First-principles data

| Crystal | Space group | Case | Method | Result |
|---|---|---|---|---|
| AsS<sub>2</sub> | C2, #5 | - | r²SCAN+D3(BJ) | V/N 23.4 Å³/atom |
| chalcopyrite Ga2AsP | I-42d | O on As's site | r²SCAN with HSE06 band edges | (1+/1−) charge transition level above the VBM 1.07 eV; (1+/1−) charge transition level below the CBM 0.98 eV |